At the HSE06 hybrid DFT level, monoclinic lead(II) selenate shows a net magnetic moment μ of 0.00 μB/atom. At the r2SCAN+U level, Rb2MnBr5 (No. 123) shows a net magnetic moment μ of 0.00 μB/atom. At the r2SCAN meta-GGA level, Li2MgV3O8 (No. 212) (remark: the magnetic order is undecided) shows a net magnetic moment μ of 0.21 μB/atom. At the DFT (PBE) level, Rh3SnB (P4/mbm) shows a net magnetic moment μ of 0.00 μB/atom. At the rev-vdW-DF2 level, Bi2In2P2Se3 (R3m) shows a net magnetic moment μ of 0.00 μB/atom. At the r2SCAN meta-GGA level, Y2PdAg2 (No. 139) shows a net magnetic moment μ of 0.00 μB/atom. At the HSE06 hybrid DFT level, RbCu3S2 (No. 12) shows a net magnetic moment μ of 0.00 μB/atom. According to r2SCAN meta-GGA, CuAl2SbTe2 (No. 119) has a net magnetic moment μ of 0.00 μB/atom. According to r2SCAN+rVV10, Al2CTe (No. 122) has a net magnetic moment μ of 0.00 μB/atom. At the r2SCAN meta-GGA level, cubic germanium(II) telluride shows a net magnetic moment μ of 0.00 μB/atom. At the r2SCAN meta-GGA level, ThSn2O6 (No. 162) shows a net magnetic moment μ of 0.00 μB/atom. According to HSE06 hybrid DFT, Sr2CdAs2 (Pmmn) has a net magnetic moment μ of 0.00 μB/atom. At the r2SCAN meta-GGA level, KMgBe3F9 (No. 174) shows a net magnetic moment μ of 0.00 μB/atom. At the r2SCAN meta-GGA level, ZrTa2Tc2Os (No. 65) shows a net magnetic moment μ of 0.00 μB/atom. At the HSEsol level, Ti3Se2S2Cl4 (No. 3) shows a net magnetic moment μ of 0.00 μB/atom. At the r2SCAN meta-GGA level, Ag2HgI3Cl (No. 1) shows a net magnetic moment μ of 0.00 μB/atom. At the r2SCAN meta-GGA level, Li2SrMgSb2 (No. 156) shows a net magnetic moment μ of 0.00 μB/atom. According to r2SCAN meta-GGA, Hf2GeH (I4/mcm) has a net magnetic moment μ of 0.00 μB/atom. According to r2SCAN meta-GGA, ThCoIr2Si2 (Cmmm) has a net magnetic moment μ of 0.00 μB/atom. According to r2SCAN+rVV10, Li2Mn2PN (No. 99) has a net magnetic moment μ of 0.00 μB/atom. According to r2SCAN meta-GGA, Ir7Al (No. 123) has a net magnetic moment μ of 0.00 μB/atom. At the DFT (PBE) level, antiperovskite Fe3SnN shows a net magnetic moment μ of 1.03 μB/atom. According to HSE06 hybrid DFT, plumbous oxide (No. 160) has a net magnetic moment μ of 0.00 μB/atom. According to DFT (PBE), hexagonal Ni3Sn has a net magnetic moment μ of 0.00 μB/atom.